With r2SCAN with HSE06 band edges, we obtain for the indium self-interstitial in In2(CN2)3 (R-3c, #167) (in equilibrium with the host's decomposition products) (remark: further charges may be stable) a formation energy in the +3 charge state with the Fermi level at the valence band maximum of -4.26 eV, a formation energy in the +2 charge state with the Fermi level at the valence band maximum of -2.48 eV and a formation energy in the +1 charge state with the Fermi level at the valence band maximum of -1.07 eV.
Calculations on tungsten on the antimony site in wurtzite-derived Mg2SbN3 (in equilibrium with the host's decomposition products) with r2SCAN with HSE06 band edges (remark: further charges may be stable) yield a formation energy in the 0 charge state with the Fermi level at the valence band maximum of 1.90 eV and a formation energy in the -1 charge state with the Fermi level at the valence band maximum of 5.27 eV.
Calculations on the tin self-interstitial in chalcopyrite MgSnAs2 (at the allowed chemical potentials that minimize its formation energy) with r2SCAN+rVV10 with HSE06 band edges (remark: further charges may be stable) yield a formation energy in the +2 charge state with the Fermi level at the valence band maximum of 1.17 eV, a formation energy in the +1 charge state with the Fermi level at the valence band maximum of 2.02 eV and a formation energy in the 0 charge state with the Fermi level at the valence band maximum of 3.08 eV.
With r2SCAN+rVV10 with HSE06 band edges, we obtain for interstitial F in CaSn2F6 (P-1) (in the growth that favours it most) a formation energy in the 0 charge state with the Fermi level at the valence band maximum of 1.33 eV and a formation energy in the -1 charge state with the Fermi level at the valence band maximum of 2.93 eV.
With r2SCAN with HSE06 band edges, we obtain for N on O's site in Si2ON2 (Cmc21) (in the growth that favours it most) a formation energy in the 0 charge state with the Fermi level at the valence band maximum of 2.44 eV and a formation energy in the -1 charge state with the Fermi level at the valence band maximum of 4.66 eV.
With r2SCAN with HSE06 band edges, we obtain for N vacancy in BaCN2 (R-3c) (in the growth that favours it most) (remark: further charges may be stable; By its imaginary polar vibration the perfect crystal would distort at 0 K, and these numbers are for the undistorted form) a formation energy in the +1 charge state with the Fermi level at the valence band maximum of -2.39 eV.
Calculations on carbon on the nitrogen site in Li8N2Se (I41md, #109) (at the allowed chemical potentials that minimize its formation energy) with r2SCAN with HSE06 band edges yield a formation energy in the +3 charge state with the Fermi level at the valence band maximum of -1.20 eV, a formation energy in the +2 charge state with the Fermi level at the valence band maximum of -0.27 eV, a formation energy in the +1 charge state with the Fermi level at the valence band maximum of 1.25 eV, a formation energy in the 0 charge state with the Fermi level at the valence band maximum of 2.13 eV and a formation energy in the -1 charge state with the Fermi level at the valence band maximum of 4.27 eV.
Calculations on W on Nb's site in AgCu2NbSe4 (P-42m) (in the growth that favours it most) with r2SCAN+rVV10 with HSE06 band edges yield a formation energy in the +1 charge state with the Fermi level at the valence band maximum of 0.15 eV and a formation energy in the -1 charge state with the Fermi level at the valence band maximum of 3.39 eV.